First-principles data

crystal; symmetry; case; theory; remark; result
C3H5BrCuN3S; #14; -; r2SCAN+rVV10; -; "abs(CQ) for S 36.2 MHz; maximum sulfur nuclear quadrupole resonance (NQR) frequency 18.5 MHz; main component Vzz of the EFG tensor at Br 17.2 ×10²¹ V/m²; (Vxx − Vyy)/Vzz at the Br site 0.88; abs(CQ) for Br 128 MHz; maximum bromine nuclear quadrupole resonance (NQR) frequency 71.9 MHz"
In8SiO14; Pmc21; -; r2SCAN with independent particles and HSE06's gap, at 589 nm; -; "Δn at 589 nm (for hν < direct Eg) 0.003; refractive index at 589 nm (for photon energies below the direct gap) 1.95"
GaZnCuIr; #119; biaxially strained by +2.4% in the (001) plane; TASK; -; "average DOS within approximately ±0.2 eV of the Fermi level 0.309 states/eV per atom; average Fermi velocity 8.034 10⁵ m/s"
Sn4ZnRu; #140; neutral Zn antisite on the Sn site (Zn(Sn)), supercell size: 24 atoms; vdW-DF3-opt2; doubtful; average DOS within approximately ±0.4 eV of the Fermi level 0.241 states/eV per atom